First-principles data

- MgMnSe2 (P-4m2): SevenNet-l3i5 (machine-learned potential) volume of the unit cell (4 atoms) 106.3 Å³
- BaSrZr2SeS5 (P21/m): r2SCANh volume of the unit cell 489.8 Å³, number of formula units Z 2
- SrTiF5 (C2/c): r2SCAN volume of the unit cell 462.6 Å³, number of atoms in the cell 28
- HfTi2N3 (P-3m1): PBEsol conventional cell volume 60.14 Å³, number of atoms in the cell 6
- Pt8Ag3PdGe4 (Cm): PET-OMAD-S (machine-learned potential) unit-cell volume 492.9 Å³, number of atoms in the cell 32, volume per atom 15.40 Å³
- CaMoB4 (P6/mmm): PBEsol conventional cell volume 59.10 Å³, number of formula units Z 1
- Ti6AuIn (Pm-3): PBEsol cell volume 133.0 Å³, number of formula units Z 1
- MoRuSi (F-43m): MACE-MPA-0 (machine-learned potential) volume of the unit cell (Z = 4) 198.9 Å³, volume per atom 16.58 Å³
- ordered ReS0.5SeTe0.5 (P-1): HSE06+D3 unit-cell volume 255.8 Å³, number of atoms in the cell 12
- As2O3 (P2_1): r2SCAN+rVV10 unit cell volume 317.6 Å³, number of formula units Z 4
- BaGd (Pm-3m): SevenNet-0 (machine-learned potential) unit cell volume (Z = 1) 91.58 Å³
- Na3Sr2F7 (I4/mmm): r2SCAN unit-cell volume 471.4 Å³, number of formula units Z 2
- Tl2CdZrSe4 (I-42m): r2SCAN+rVV10 unit-cell volume 445.4 Å³, number of atoms in the cell 16
- PtNiCu3Al5 (P4mm): BEEF-vdW conventional cell volume 134.8 Å³, number of formula units Z 1
- CsRbCd2Bi2 (P4mm): PBEsol unit cell volume 219.1 Å³, number of formula units Z 1, volume per atom 36.52 Å³
- C4H11NO2Se (Pmn21): HSE06+D3 cell volume V (Z = 2) 341.0 Å³
- Sr2NH (R-3m): HSE06 conventional cell volume (hexagonal axes, 12 atoms) 237.4 Å³, volume per atom 19.78 Å³
- MoBAs2O9 (P4cc): r2SCAN+U unit cell volume 638.0 Å³, number of atoms in the cell 52
- CsCuTe2SeS (P2_12_12_1): r2SCAN unit cell volume (Z = 4) 792.0 Å³
- BeSnAs2 (R3m): MACE-MPA-0+D3(BJ) (machine-learned potential) unit cell volume (hexagonal axes) 265.5 Å³, number of formula units Z 3, volume per atom 22.12 Å³
- HfIn2Ga (I-4m2): r2SCAN unit cell volume 163.2 Å³, number of atoms in the cell 8
- Cr3N2 (R-3c): MS-PBEl cell volume V (hexagonal axes, 30 atoms) 271.4 Å³
- Be4B (P4/nmm): HSE06+D3 unit cell volume (Z = 2) 74.40 Å³, volume per atom 7.440 Å³
- ZrSn2Se6 (C2/m): rev-vdW-DF2 unit cell volume (18 atoms) 481.4 Å³
- HfZr2Si3N8 (P1): PBEsol conventional cell volume (Z = 1) 162.5 Å³
- Cs2CdCl3F (I4mm): PBE unit cell volume 463.8 Å³, number of formula units Z 2
- Ti15CrGa8 (P-6m2): r2SCAN cell volume V 383.5 Å³, number of atoms in the cell 24
- Y2InC (P6_3/mmc): HSE06 unit-cell volume 184.1 Å³, number of atoms in the cell 8
- Sc4AuCu2Zn (R-3m): HSE06 volume of the unit cell (hexagonal axes, 24 atoms) 440.5 Å³
- CsCl-type CoSi: PBEsol cell volume 20.84 Å³, number of atoms in the cell 2, volume per atom 10.42 Å³
- Rb2PdCl3F (Amm2): optB86b-vdW cell volume V 386.5 Å³, number of atoms in the cell 14
- ZnGa4As4S (R3m): HSE06 volume of the conventional unit cell (hexagonal axes) 673.1 Å³, number of formula units Z 3